First-principles data

## NiPtSi in Pnma
r2SCAN results
L*: 81
a*: 1
CIELAB b* (+ yellow, − blue): 10
C* value in CIELAB color space: 10

## MgO5Ti2 in Cmc2_1, no. 36, negative charge carriers (e⁻)
r²SCAN + SOC results
thermopower at room temperature for a doping level of 1e+18 cm⁻³: -671 μV K⁻¹
thermopower at room temperature for a doping level of 1e+19 cm⁻³: -473 μV K⁻¹
thermopower at room temperature for a doping level of 1e+20 cm⁻³: -277 μV K⁻¹
thermopower at room temperature for a doping level of 1e+21 cm⁻³: -94 μV K⁻¹

## BeMgSe2 in I-42d, no. 122, Mg-site Er, growth conditions giving the lowest defect formation energy
r²SCAN with HSE06 band edges results
remark: further charges may be stable
formation energy for E_F in the middle of the band gap: 1.14 eV

## TiGa2 in I41/amd, (101) surface, ending in Ga over Ga, Ga and Ti
r2SCAN results
out-of-plane displacement of outer gallium atoms (positive away from the slab centre): -0.20 Å

## BiBr6CsSn in P312, no. 149
r²SCAN+rVV10 results
effective hole mass parallel to the ab plane: 6.5 m_0
c-axis hole effective mass: 8.1 m_0

## Ag5MgY2 in I4/mmm, no. 139
r2SCAN results
elastic constant C11: 133 GPa
elastic constant C12: 25.2 GPa
elastic constant C13: 64.0 GPa
elastic constant C33: 115 GPa
elastic constant C44: 30.3 GPa
elastic constant C66: 10.2 GPa

## C4CoHgN4Se4 in I-4, no. 82
r2SCAN results
shear elastic modulus: 4.2 GPa
Young's modulus: 10.9 GPa
Poisson's ratio (μ): 0.31
ρ_calc: 3.65 g/cm³
hydrostatic bulk modulus: 8.1 GPa
universal elastic anisotropy index: 2.1

## GaLa2Te in Cmcm, no. 63
r²SCAN+D4 results
volume per atom: 31.3 Å3/atom

## Ag2ZnSnTeS3 in Cm
r²SCAN+rVV10 results
elastic constant C46: -0.8 GPa

## Ag5Sr in P6/mmm, no. 191, ε_biax = -3% in the (11-20) plane
SCAN+rVV10 results
near-Fermi-level density of states (DOS, window half-width ≈ 0.2 eV): 0.385 states/eV per atom
E_strain: 11.16 meV per atom
average in-plane stress (tensile positive): -3.091 GPa

## CoLi2O6Rh2 in C2/m, no. 12
r²SCAN+U results
effective mass of electrons: 7.60 m_0

## Ge3N4 in P31c, no. 159, 600 K
r2SCAN results
median MFP of heat-carrying phonons: 130 nm
median group speed of heat-conducting phonon modes: 3.9 km/s
median relaxation time of heat-carrying phonons: 27 ps

## Hf2TiSiC4 in P3m1, P3m1 order with 30% unlike pairs
HSE06 results
computed energy band gap: 1.24 eV

## NbSe2 in R-3m, no. 166
r²SCAN+rVV10 results
absorptive part of the interband relative permittivity at 0.5 eV: 16
absorptive part of the interband relative permittivity at 0.75 eV: 14
absorptive part of the interband relative permittivity at 1 eV: 17
absorptive part of the interband relative permittivity at 1.25 eV: 13
absorptive part of the interband relative permittivity at 1.5 eV: 7.2
absorptive part of the interband relative permittivity at 2 eV: 3.7

## CaPd9Sr2 in R-3m, no. 166
r2SCAN results
spectral width of the hyperbolic regime: 0.00 eV
average interband dielectric loss factor ε″ over the 800–2500 nm band: 37

## Cu2PtSn in Pmmn, no. 59
r2SCAN results
computed SOC-corrected band gap: 0.00 eV

## Bi2Mg2Yb in P-3m1, no. 164
r²SCAN+rVV10 results
L*: 69
a*: 0.00
CIELAB b* (+ yellow, − blue): -10
C* value in CIELAB color space: 10

## LaO3Y in C2, no. 5
r2SCAN results
ratio of bulk modulus to shear modulus: 2.56
longitudinal wave speed c_L: 5.98 km/s
S-wave velocity V_S: 3.03 km/s
Debye sound velocity v_D: 3.40 km/s
Debye temp.: 396 K
κ_min: 1.0 W/(m·K)

## SrRu2GeP in I4mm
r2SCAN results
closest Ru–P contact distance: 2.31 Å
closest Ru–Ge contact distance: 2.43 Å
closest Sr–Ge contact distance: 3.30 Å

## CuGaMo2O8 in C2/c, no. 15
r2SCAN results
hull distance: 0.0 meV per atom
E_coh: 5.28 eV atom⁻¹
ρ_calc: 5.92 g/cm³

## ZrTiIr2 in Cmcm
r2SCAN results
absorptive part of the interband relative permittivity at 0.5 eV: 33
absorptive part of the interband relative permittivity at 0.75 eV: 23
absorptive part of the interband relative permittivity at 1 eV: 28
absorptive part of the interband relative permittivity at 1.25 eV: 29
absorptive part of the interband relative permittivity at 1.5 eV: 29
absorptive part of the interband relative permittivity at 2 eV: 24

## AuCY2 in P6_3/mmc, no. 194
r2SCAN results
reflectance at 450 nm: 58 %
reflectance at 550 nm: 47 %
reflectance at 633 nm: 45 %
reflectance at 650 nm: 45 %

## ML MoSSe (S side down) contacted by Co(0001)
r²SCAN+rVV10 with HSE06 band edges results
remark: this method failed a lab check: a barrier's change between two contacts, against spectra
Schottky barrier height for electrons: 0.560 eV
Schottky barrier height for holes: 1.39 eV

## O6Pa2Sn in C2/c, no. 15
r2SCAN results
Wulff-shape surface energy Σγ_hkl A_hkl/ΣA_hkl: 0.43 J m⁻²
fractional area of the dominant set of symmetry-equivalent faces on the Wulff polyhedron: 64 %
degree of flatness of the equilibrium particle shape: 4.14
elongation of the crystal's equilibrium form: 1.01
Wadell sphericity of the Wulff polyhedron: 0.67
E_form (5 nm NP): -3.180 eV atom⁻¹